| Formula | Symmetry | Method | Result |
|---|---|---|---|
| Ir$_{3}$La$_{8}$PtTe$_{4}$ | R-3m, no. 166 | r2SCAN+rVV10 | ε$_{2}$ at 3 eV excluding the intraband (Drude) term 17; ε$_{2}$ at 5 eV excluding the intraband (Drude) term 9.3 |
| Ba$_{2}$Sr | Immm, no. 71 | r²SCAN | ε$_{2}$ at 0.5 eV excluding the intraband (Drude) term 45; ε$_{2}$ at 0.75 eV excluding the intraband (Drude) term 29; ε$_{2}$ at 1 eV excluding the intraband (Drude) term 20; ε$_{2}$ at 1.25 eV excluding the intraband (Drude) term 15; ε$_{2}$ at 1.5 eV excluding the intraband (Drude) term 13; ε$_{2}$ at 2 eV excluding the intraband (Drude) term 7.9 |
| Ge$_{2}$IrPd$_{3}$ | Ibam, no. 72 | r²SCAN | ε$_{2}$ at 3 eV excluding the intraband (Drude) term 15; ε$_{2}$ at 5 eV excluding the intraband (Drude) term 7.7 |
| Cu$_{6}$RhZn | P-6m2, no. 187 | r²SCAN | ε$_{2}$ at 0.5 eV excluding the intraband (Drude) term 103; ε$_{2}$ at 0.75 eV excluding the intraband (Drude) term 64; ε$_{2}$ at 1 eV excluding the intraband (Drude) term 54; ε$_{2}$ at 1.25 eV excluding the intraband (Drude) term 41; ε$_{2}$ at 1.5 eV excluding the intraband (Drude) term 30; ε$_{2}$ at 2 eV excluding the intraband (Drude) term 18 |
| Bi$_{2}$EuMn | I4/mmm, no. 139 | r2SCAN+rVV10 | ε$_{2}$ at 0.5 eV excluding the intraband (Drude) term 75; ε$_{2}$ at 0.75 eV excluding the intraband (Drude) term 26; ε$_{2}$ at 1 eV excluding the intraband (Drude) term 16; ε$_{2}$ at 1.25 eV excluding the intraband (Drude) term 13; ε$_{2}$ at 1.5 eV excluding the intraband (Drude) term 12; ε$_{2}$ at 2 eV excluding the intraband (Drude) term 11 |
| Sc$_{5}$SiTe$_{5}$ | C2/m, no. 12 | r2SCAN+rVV10 | ε$_{2}$ at 3 eV excluding the intraband (Drude) term 10; ε$_{2}$ at 5 eV excluding the intraband (Drude) term 7.3 |
| AuIr$_{5}$Zn$_{6}$ | Immm, no. 71 | r²SCAN | ε$_{2}$ at 3 eV excluding the intraband (Drude) term 11; ε$_{2}$ at 5 eV excluding the intraband (Drude) term 6.1 |
| Ge$_{2}$MgNiSr | I-4m2, no. 119 | r²SCAN | ε$_{2}$ at 0.5 eV excluding the intraband (Drude) term 38; ε$_{2}$ at 0.75 eV excluding the intraband (Drude) term 24; ε$_{2}$ at 1 eV excluding the intraband (Drude) term 13; ε$_{2}$ at 1.25 eV excluding the intraband (Drude) term 9.0; ε$_{2}$ at 1.5 eV excluding the intraband (Drude) term 8.6; ε$_{2}$ at 2 eV excluding the intraband (Drude) term 15 |
| MgSi$_{2}$Yb$_{2}$ | P4/mbm, no. 127 | r²SCAN | ε$_{2}$ at 3 eV excluding the intraband (Drude) term 14; ε$_{2}$ at 5 eV excluding the intraband (Drude) term 7.3 |
| Na4MgIn3 | P-4m2 | r²SCAN | ε$_{2}$ at 0.5 eV excluding the intraband (Drude) term 24; ε$_{2}$ at 0.75 eV excluding the intraband (Drude) term 23; ε$_{2}$ at 1 eV excluding the intraband (Drude) term 16; ε$_{2}$ at 1.25 eV excluding the intraband (Drude) term 14; ε$_{2}$ at 1.5 eV excluding the intraband (Drude) term 25; ε$_{2}$ at 2 eV excluding the intraband (Drude) term 32 |
| Sc6SnP2Se3 | C2/m | r²SCAN | ε$_{2}$ at 3 eV excluding the intraband (Drude) term 8.3; ε$_{2}$ at 5 eV excluding the intraband (Drude) term 9.0 |
| SSe$_{3}$Te$_{4}$Y$_{8}$ | R-3m, no. 166 | r2SCAN+rVV10 | ε$_{2}$ at 0.5 eV excluding the intraband (Drude) term 68; ε$_{2}$ at 0.75 eV excluding the intraband (Drude) term 25; ε$_{2}$ at 1 eV excluding the intraband (Drude) term 18; ε$_{2}$ at 1.25 eV excluding the intraband (Drude) term 12; ε$_{2}$ at 1.5 eV excluding the intraband (Drude) term 14; ε$_{2}$ at 2 eV excluding the intraband (Drude) term 9.4 |
| CoLa$_{6}$Mg$_{2}$Ru | Fm-3m, no. 225 | r²SCAN | ε$_{2}$ at 3 eV excluding the intraband (Drude) term 12; ε$_{2}$ at 5 eV excluding the intraband (Drude) term 5.3 |
| In$_{5}$PtZr | P4/mmm, no. 123 | r²SCAN | ε$_{2}$ at 0.5 eV excluding the intraband (Drude) term 57; ε$_{2}$ at 0.75 eV excluding the intraband (Drude) term 39; ε$_{2}$ at 1 eV excluding the intraband (Drude) term 29; ε$_{2}$ at 1.25 eV excluding the intraband (Drude) term 26; ε$_{2}$ at 1.5 eV excluding the intraband (Drude) term 26; ε$_{2}$ at 2 eV excluding the intraband (Drude) term 21 |
| As$_{2}$BiP$_{3}$Sc$_{6}$ | C2/m, no. 12 | r²SCAN | ε$_{2}$ at 3 eV excluding the intraband (Drude) term 14; ε$_{2}$ at 5 eV excluding the intraband (Drude) term 8.3 |
| IrNi$_{2}$ | P-3m1, no. 164 | r²SCAN | ε$_{2}$ at 0.5 eV excluding the intraband (Drude) term 85; ε$_{2}$ at 0.75 eV excluding the intraband (Drude) term 59; ε$_{2}$ at 1 eV excluding the intraband (Drude) term 47; ε$_{2}$ at 1.25 eV excluding the intraband (Drude) term 43; ε$_{2}$ at 1.5 eV excluding the intraband (Drude) term 40; ε$_{2}$ at 2 eV excluding the intraband (Drude) term 27 |
| Zr2PdCu2 | P4/mbm | r²SCAN | ε$_{2}$ at 0.5 eV excluding the intraband (Drude) term 65; ε$_{2}$ at 0.75 eV excluding the intraband (Drude) term 38; ε$_{2}$ at 1 eV excluding the intraband (Drude) term 26; ε$_{2}$ at 1.25 eV excluding the intraband (Drude) term 16; ε$_{2}$ at 1.5 eV excluding the intraband (Drude) term 19; ε$_{2}$ at 2 eV excluding the intraband (Drude) term 15 |
| GaLa$_{2}$Sn$_{8}$ | P4/mmm, no. 123 | r²SCAN | ε$_{2}$ at 0.5 eV excluding the intraband (Drude) term 134; ε$_{2}$ at 0.75 eV excluding the intraband (Drude) term 90; ε$_{2}$ at 1 eV excluding the intraband (Drude) term 59; ε$_{2}$ at 1.25 eV excluding the intraband (Drude) term 41; ε$_{2}$ at 1.5 eV excluding the intraband (Drude) term 34; ε$_{2}$ at 2 eV excluding the intraband (Drude) term 27 |
| Mo$_{3}$Nb$_{2}$W$_{2}$ | C2/m, no. 12 | r²SCAN | ε$_{2}$ at 3 eV excluding the intraband (Drude) term 21; ε$_{2}$ at 5 eV excluding the intraband (Drude) term 24 |
| Hf$_{5}$Ru$_{6}$Zr | Cmmm, no. 65 | r²SCAN | ε$_{2}$ at 0.5 eV excluding the intraband (Drude) term 22; ε$_{2}$ at 0.75 eV excluding the intraband (Drude) term 36; ε$_{2}$ at 1 eV excluding the intraband (Drude) term 26; ε$_{2}$ at 1.25 eV excluding the intraband (Drude) term 23; ε$_{2}$ at 1.5 eV excluding the intraband (Drude) term 21; ε$_{2}$ at 2 eV excluding the intraband (Drude) term 23 |
| BiInS2 | R-3m | r2SCAN+rVV10 | ε$_{2}$ at 0.5 eV excluding the intraband (Drude) term 0.00; ε$_{2}$ at 0.75 eV excluding the intraband (Drude) term 0.00; ε$_{2}$ at 1 eV excluding the intraband (Drude) term 0.00; ε$_{2}$ at 1.25 eV excluding the intraband (Drude) term 0.10; ε$_{2}$ at 1.5 eV excluding the intraband (Drude) term 0.51; ε$_{2}$ at 2 eV excluding the intraband (Drude) term 4.4 |
| BMgRu | Cmcm, no. 63 | r²SCAN | ε$_{2}$ at 3 eV excluding the intraband (Drude) term 9.7; ε$_{2}$ at 5 eV excluding the intraband (Drude) term 9.8 |
| AgAl$_{4}$Au$_{3}$Y$_{2}$ | P-4m2, no. 115 | r²SCAN | ε$_{2}$ at 3 eV excluding the intraband (Drude) term 9.3; ε$_{2}$ at 5 eV excluding the intraband (Drude) term 7.3 |
| Ge$_{4}$Rh$_{2}$Sc$_{3}$ | C2/m, no. 12 | r²SCAN | ε$_{2}$ at 0.5 eV excluding the intraband (Drude) term 56; ε$_{2}$ at 0.75 eV excluding the intraband (Drude) term 41; ε$_{2}$ at 1 eV excluding the intraband (Drude) term 29; ε$_{2}$ at 1.25 eV excluding the intraband (Drude) term 28; ε$_{2}$ at 1.5 eV excluding the intraband (Drude) term 22; ε$_{2}$ at 2 eV excluding the intraband (Drude) term 20 |